crystal  symmetry  case  method  highest phonon energy [meV]
C15 YIr2  Fd-3m  -  PBEsol+SOC  28
SmAuAl  Pnma, #62  -  r2SCAN  35
MgAg2In  Fm-3m, #225  -  r2SCAN  27
ferroelectric LiTaO3  R3c  electrons  PBEsol on HSE06 bands+SOC  111
Y4Rh9Ge5  R-3m, #166  -  r2SCAN  40
Hf2InC MAX phase  P63/mmc, #194  -  PBEsol+SOC  79
Y6In3O2  I4/mmm  -  r2SCAN  47
zincblende MgSe  -  holes  PBEsol on HSE06 bands+SOC  43
LaIn2Ge  P4mm, #99  -  r2SCAN  19
BaRhPdSn2  P4/nmm, #129  -  r2SCAN  24
MgGeP2  I-42d, #122  electrons  PBEsol on HSE06 bands+SOC  51
TiTe4  P4/mcc, #124  -  PBEsol+SOC  36
MgTiRh  P4/nmm  -  r2SCAN  40
Ti2Ir3In2  R-3m, #166  -  PBEsol+SOC  40
Ti4GeSi7  P-1, #2  -  PBEsol  56
D022 TaNi3  I4/mmm, #139  -  PBEsol+SOC  34